* Ba2InZrO6 (P4/mmm): DFT (r2SCAN) C_abs/V of a small sphere in water (400–700 nm) 1.0 μm²/μm³, C_abs/V of a small sphere in water (700–1350 nm) 22 μm²/μm³
* TiCoNiZn intermetallic (No. 119): DFT (PBEsol) compression modulus 191 GPa
* Te2SO7 (Pmn21): hybrid DFT (HSE06) calculated E_g 5.0 eV
* potassium plutonium osmium oxide K2PuOs3O12 (No. 5): DFT (r2SCAN) Fermi-level DOS including spin-orbit effects 0.38 per eV per atom
* CaRuIn4 intermetallic (No. 63): DFT (r2SCAN) V_zz at the Ca nucleus 2.14 ×10²¹ V/m², electric field gradient asymmetry η at the calcium nucleus 0.10, unsigned quadrupole coupling constant (QCC) of Ca 2.11 MHz, maximum calcium nuclear quadrupole resonance (NQR) frequency 0.453 MHz, V_zz at the Ru nucleus -4.05 ×10²¹ V/m², electric field gradient asymmetry η at the ruthenium nucleus 0.34
* LaCr3(BO3)4 (R32), at 300 K: r2SCAN+U ω at 50% κ_ph accumulation (100 nm grains) 112 1/cm, ω at 90% κ_ph accumulation (100 nm grains) 268 1/cm
* Zr2Co intermetallic (No. 63): DFT (r2SCAN) Zr 4d projected DOS at the Fermi level (states/eV per Zr atom) 0.76, Co 3d projected DOS at the Fermi level (states/eV per Co atom) 0.55
* Rb2Si2S5 (No. 15), at 300 kelvin: r2SCAN+rVV10 lattice thermal conductivity 0.46 W m⁻¹ K⁻¹, lattice thermal conductivity without isotope scattering 0.46 W m⁻¹ K⁻¹, κ_L at 100 nm grain size 0.41 W m⁻¹ K⁻¹, lattice thermal diffusivity (D_lat) 0.35 mm²/s, constant-volume heat capacity 1.31 MJ/(m³ K), heat-capacity-weighted relative anharmonic linewidth (% of phonon frequency) 3.4
* C16H13BrO2S (No. 2): r2SCAN+rVV10 density of states effective mass for electrons 4.8 mₑ, conduction-band effective DOS at 300 K 2.6e+20 per cm³, energy separation between the two lowest conduction bands 0.02 eV, hole eff. mass 3.3 mₑ, density-of-states mass m_d* for holes 4.3 mₑ, effective density of states at the valence band edge at 300 K 2.3e+20 per cm³
* Nb3Rh intermetallic (No. 223): WC density of states N(E) averaged over approximately E_F ± 0.2 eV 0.794 states/eV per atom
* LiV2O6H (No. 15): hybrid DFT (HSE06) calculated minimum direct band gap 4.53 eV, calculated fundamental gap including spin–orbit effects 4.48 eV
* tungsten silicide WSi2 (No. 62), biaxially strained by +0.8% in the (001) plane: DFT (r2SCAN) unit cell dimension a 6.118 Å, cell parameter along the b axis 3.367 Å, lattice constant c 8.328 Å, density 9.292 g/cm3, average nearest-neighbour interatomic distance 2.506 Å, min. Si–1NN distance 2.420 Å [measured: unstrained WSi2 (tetragonal MoSi2 type, I4/mmm): density 9.88 g/cm³]